Calculated properties

We ran r²SCAN+rVV10 on the GaSe/GeBi2Te4 vdW heterojunction and found that its binding energy is 12.98 meV/Å² and its spacing is 3.663 Å.
We ran HSE06 on In3Hg2Au3Te8 (P-4, tetragonal) (on the lattice of Ag3Hg2In3Te8) and found that its theoretical band gap is 0.00 eV.